Computed values

LAK gives MnFePt6 [#123] a magnetic moment per formula unit of 10.07 μB.

r2SCAN+rVV10 gives iron monotelluride [#194] (remark: other calculations of this phase find no net moment) a total spin moment of 2.70 μB/formula unit.

PBEsol predicts that Ru3Rh3Co [#160] (remark: another spin order may be lower) has a net magnetic moment of 1.92 μB per formula unit.

r²SCAN gives KLaSe2 [R-3m] a magnetic moment of 0.00 μB per formula unit.

r2SCAN+U predicts that RbCrTiV2O8 [#2] has a total spin moment of 5.00 μB per formula unit.

LDA predicts that Mn2Fe4GeGa [#38] (remark: another spin order may be lower) has a magnetic moment of 9.66 μB/formula unit.

r²SCAN predicts that SrZrP2 [#166] has a magnetic moment of 0.00 μB/formula unit.

r²SCAN predicts that ZrGe3 [#51] has a total spin moment of 0.00 μB/formula unit.

HSE06 predicts that CaLa2ZrO6 [#14] has a total magnetic moment of 0.00 μB per formula unit.

r²SCAN predicts that Zr2Be2C3 [#166] has a total magnetic moment of 0.00 μB per formula unit.

PBEsol+U gives HfVSn2O8 [#71] (remark: another spin order may be lower) a magnetic moment per formula unit of 1.00 μB.

r2SCAN+SOC predicts that W3Mn [#225] has a net moment per formula unit of 1.82 μB.